Calculated properties

[hybrid DFT (HSE06)] cubic tin dioxide (space group Pa-3), +3.38% [110]/[001] shear strain: theoretical minimum vertical band gap = 2.663 eV, energy difference ΔE with respect to the unstrained lattice = 4.909 meV/atom, shear stress τ = 4.213 GPa [experiment: unstrained SnO2 (P42/mnm): band gap = 3.5 eV (approximate)]